Calculated properties

triclinic KSbSeS (space group P-1, #2) by r2SCAN+rVV10 → mean phonon frequency (K) 117 cm-1, mean phonon frequency (Sb) 109 cm-1, mean phonon frequency (Se) 120 cm-1, mean phonon frequency (S) 208 cm-1
Cs2KMn(CN)6 (space group P21/c) by DFT (r2SCAN) → mean phonon frequency (Cs) 45 cm-1, mean phonon frequency (K) 124 cm-1, mean phonon frequency (Mn) 303 cm-1, mean phonon frequency (C) 673 cm-1, mean phonon frequency (N) 485 cm-1
orthorhombic GaPtLa (space group Pnma, #62) by DFT (r2SCAN) → mean phonon frequency (La) 101 cm-1, mean phonon frequency (Pt) 78 cm-1, mean phonon frequency (Ga) 142 cm-1
triclinic GaSe2 (space group P1, #1) by r2SCAN+rVV10 → mean phonon frequency (Ga) 172 cm-1, mean phonon frequency (Se) 144 cm-1
orthorhombic Ga5P3Te2S (space group Pmm2, #25) by DFT (r2SCAN) → mean phonon frequency (Ga) 173 cm-1, mean phonon frequency (P) 307 cm-1, mean phonon frequency (Te) 118 cm-1, mean phonon frequency (S) 226 cm-1
orthorhombic OsSb2 (osmium diantimonide) (space group Pnnm, #58) by DFT (r2SCAN) → mean phonon frequency (Os) 145 cm-1, mean phonon frequency (Sb) 161 cm-1
monoclinic VNaO2 (space group C2/m, #12) by r2SCAN+U → mean phonon frequency (Na) 238 cm-1, mean phonon frequency (V) 284 cm-1, mean phonon frequency (O) 429 cm-1
hexagonal Cs3B6H12S4Br (space group P63mc, #186) by DFT (r2SCAN) → mean phonon frequency (Cs) 50 cm-1, mean phonon frequency (B) 624 cm-1, mean phonon frequency (H) 1362 cm-1, mean phonon frequency (S) 312 cm-1, mean phonon frequency (Br) 71 cm-1
cubic Mn7CdO12 (space group Im-3, #204) by r2SCAN+U → mean phonon frequency (Cd) 79 cm-1, mean phonon frequency (Mn) 276 cm-1, mean phonon frequency (O) 387 cm-1
orthorhombic BaSbF5 (space group Pbcm, #57) by DFT (r2SCAN) → mean phonon frequency (Ba) 103 cm-1, mean phonon frequency (Sb) 164 cm-1, mean phonon frequency (F) 253 cm-1
orthorhombic TaTlS3 (space group Pnma, #62) by DFT (r2SCAN) → mean phonon frequency (Tl) 39 cm-1, mean phonon frequency (Ta) 116 cm-1, mean phonon frequency (S) 242 cm-1
tetragonal Cu4La3P4O2 (space group I4/mmm, #139) by DFT (r2SCAN) → mean phonon frequency (La) 129 cm-1, mean phonon frequency (Cu) 117 cm-1, mean phonon frequency (P) 255 cm-1, mean phonon frequency (O) 374 cm-1
monoclinic AlBiCl6 (space group P21/c, #14) by r2SCAN+rVV10 → mean phonon frequency (Bi) 79 cm-1, mean phonon frequency (Al) 362 cm-1, mean phonon frequency (Cl) 168 cm-1
tetragonal HfGeTe (space group P4/nmm, #129) by r2SCAN+rVV10 → mean phonon frequency 140 cm-1, Debye temperature of the mean phonon frequency 268 K, widest phonon gap 0 cm-1, zero point energy 26.0 meV/atom, isochoric specific heat at 298 K 0.190 J/(g K)
orthorhombic MoLa3O7 (space group P212121, #19) by r2SCAN+U → mean phonon frequency (La) 135 cm-1, mean phonon frequency (Mo) 251 cm-1, mean phonon frequency (O) 374 cm-1
triclinic Ti4La3BaO12 (space group P1, #1) by r2SCAN+U → mean phonon frequency (Ba) 121 cm-1, mean phonon frequency (La) 117 cm-1, mean phonon frequency (Ti) 305 cm-1, mean phonon frequency (O) 379 cm-1
orthorhombic TaGaBa4O8 (space group Cmmm, #65) by DFT (r2SCAN) → mean phonon frequency (Ba) 111 cm-1, mean phonon frequency (Ga) 205 cm-1, mean phonon frequency (Ta) 182 cm-1, mean phonon frequency (O) 371 cm-1
monoclinic TiCu3Cs2F12 (space group P21/c, #14) by DFT (r2SCAN) → mean phonon frequency (Cs) 50 cm-1, mean phonon frequency (Cu) 215 cm-1, mean phonon frequency (Ti) 360 cm-1, mean phonon frequency (F) 281 cm-1
monoclinic NiSeO3·2H2O (space group P21/c, #14) by r2SCAN+U → mean phonon frequency (Ni) 214 cm-1, mean phonon frequency (H) 1696 cm-1, mean phonon frequency (Se) 257 cm-1, mean phonon frequency (O) 430 cm-1
orthorhombic HgMgS2 (space group Pmc21, #26) by DFT (r2SCAN) → mean phonon frequency (Mg) 254 cm-1, mean phonon frequency (Hg) 57 cm-1, mean phonon frequency (S) 237 cm-1
α-SnS (space group Pnma) by r2SCAN+rVV10 → mean phonon frequency (Sn) 94 cm-1, mean phonon frequency (S) 205 cm-1
hexagonal Ga4TeSe3 (space group P63mc, #186) by r2SCAN+rVV10 → mean phonon frequency (Ga) 170 cm-1, mean phonon frequency (Te) 117 cm-1, mean phonon frequency (Se) 147 cm-1
orthorhombic MnCu2GeS4 (space group Pmn21, #31) by DFT (r2SCAN) → mean phonon frequency (Cu) 117 cm-1, mean phonon frequency (Mn) 157 cm-1, mean phonon frequency (Ge) 202 cm-1, mean phonon frequency (S) 269 cm-1
monoclinic PaCl5 (protactinium(V) chloride) (space group C2/c, #15) by r2SCAN+rVV10 → mean phonon frequency (Pa) 114 cm-1, mean phonon frequency (Cl) 166 cm-1